Calculated properties

Formula, Symmetry, Theory, Plasma frequency [eV], Rms Fermi velocity [×10⁵ m/s], Resistivity times mean free path [×10⁻¹⁶ Ω m²], Lowest plasma frequency [eV], Highest plasma frequency [eV], Resistivity times mean free path along best axis [×10⁻¹⁶ Ω m²]
Ti₆AlC₄, No. 63, r²SCAN, 3.13, 3.31, 17.7, 2.56, 3.91, 12.1
MnPdAs, No. 189, r²SCAN, 3.38, 5.00, 23.5, 3.00, 4.02, 16.6
ordered TaTe₀.₅Se₁.₅, No. 187, r2SCAN+rVV10, 1.92, 2.73, 39.3, 0.67, 2.30, 27.4
Ba₂Pd₂Ga, No. 71, r²SCAN, 3.17, 4.10, 23.3, 1.78, 4.18, 15.6